r²SCAN+U run on Ca2CoSi2O7 (P-421m) finished: total magnetic moment = 0.00 μB per formula unit
GGA-PBE run on GeLi2Si (P4/mmm) finished: total magnetic moment = 0.00 μB per formula unit
HISS run on TiAuAg2 (I4/mmm) (remark: doubtful: it relaxed to a cell whose proportions differ from the given one's by over 8%; another spin order may be lower) finished: total magnetic moment = 2.00 μB per formula unit
r2SCAN meta-GGA run on Nb2AuC (R-3m) finished: total magnetic moment = 0.00 μB per formula unit
r2SCAN meta-GGA run on Al2CaGa2 (I4/mmm) finished: total magnetic moment = 0.00 μB per formula unit
r2SCAN meta-GGA run on ZrNb5C4 (C2/m) finished: total magnetic moment = 0.00 μB per formula unit
HSE06 hybrid DFT run on HfO6V2 (Pbcn) (remark: the magnetic order is undecided) finished: total magnetic moment = 2.00 μB per formula unit
WC+U run on rutile-type F2V (remark: other calculations of this phase find no net moment) finished: total magnetic moment = 3.0 μB per formula unit
r2SCAN meta-GGA run on Co3P2Sc (C2/m) finished: total magnetic moment = 0.09 μB per formula unit
r2SCAN meta-GGA run on Al2Si2Sr3 (Immm) finished: total magnetic moment = 0.00 μB per formula unit
GGA-PBE run on CrF6Rb2 (I4/mmm) finished: total magnetic moment = 0.00 μB per formula unit
PBEsol+SOC run on NaCl-type PuSb (remark: other calculations of this phase find no net moment) finished: total magnetic moment = 4.67 μB per formula unit
r2SCAN meta-GGA run on YRhB (P-6m2) finished: total magnetic moment = 0.00 μB per formula unit
r2SCAN meta-GGA run on AuNbSn2 (P-3) finished: total magnetic moment = 0.00 μB per formula unit
HSE06 hybrid DFT run on Ba2NO3Ta (Immm) finished: total magnetic moment = 0.00 μB per formula unit
rev-vdW-DF2 run on CClF3 (Cmc21) finished: total magnetic moment = 0.00 μB per formula unit
r2SCAN meta-GGA run on BaO6Sb2Sr (R3) finished: total magnetic moment = 0.00 μB per formula unit
r2SCAN meta-GGA run on Cl5Os (C2/m) finished: total magnetic moment = 0.00 μB per formula unit
r²SCAN+U run on BaFe2O4 (I-4) finished: total magnetic moment = 0.00 μB per formula unit
r2SCAN meta-GGA run on Cu3Ni9O (P-31m) finished: total magnetic moment = 0.00 μB per formula unit
HSE06 hybrid DFT run on NaAgGeF6 (P321) finished: total magnetic moment = 0.00 μB per formula unit
r²SCANh run on CrCuO5P (C2/c) finished: total magnetic moment = 2.0 μB per formula unit
r2SCAN meta-GGA run on Gd2O (Pn-3m) finished: total magnetic moment = 0.00 μB per formula unit
optB88-vdW run on post-perovskite CaIrO3 finished: total magnetic moment = 0.43 μB per formula unit
GGA-PBEsol run on Fe3Ir8 (C2/m) finished: total magnetic moment = 6.97 μB per formula unit
LAK run on KN2Nb (P41212) finished: total magnetic moment = 0.00 μB per formula unit
r²SCAN+rVV10 run on Bi2Li2Na2Sr (R-3m) finished: total magnetic moment = 0.00 μB per formula unit
r2SCAN meta-GGA run on Nb3Zn2N (P4132) finished: total magnetic moment = 0.00 μB per formula unit
rev-vdW-DF2 run on Co2Fe (P-6m2) (remark: another spin order may be lower) finished: total magnetic moment = 4.23 μB per formula unit
r²SCAN+U run on K2NaPuF6 (P21/c) finished: total magnetic moment = 5.0 μB per formula unit
r2SCAN meta-GGA run on U2Cu4Bi5 (I4/mmm) (remark: not the ground state) finished: total magnetic moment = 5.19 μB per formula unit
r2SCAN meta-GGA run on As2Cd (Pna21) finished: total magnetic moment = 0.00 μB per formula unit